With r2SCAN meta-GGA, we obtain for La3Cu2Al2 (space group Immm) a width of hyperbolic range of 0.00 eV and a mean interband ε2 from 800 to 2500 nm of 44.

Calculations on La2Ga3Al2 (space group Cmcm) with r2SCAN meta-GGA yield a width of hyperbolic range of 0.00 eV and a mean interband ε2 from 800 to 2500 nm of 40.

Calculations on CuGa (space group P6/mmm) with r2SCAN meta-GGA yield a width of hyperbolic range of 0.00 eV and a mean interband ε2 from 800 to 2500 nm of 41.

With r2SCAN meta-GGA, we obtain for La2AlGe3 (space group Imm2) a width of hyperbolic range of 0.00 eV and a mean interband ε2 from 800 to 2500 nm of 35.

Calculations on Sr2Pd4InGa3 (space group P-4m2) with r2SCAN meta-GGA yield a width of hyperbolic range of 0.00 eV and a mean interband ε2 from 800 to 2500 nm of 41.

With r2SCAN meta-GGA, we obtain for Ca2Pd3PtSi4 (space group P-4m2) a width of hyperbolic range of 0.00 eV and a mean interband ε2 from 800 to 2500 nm of 39.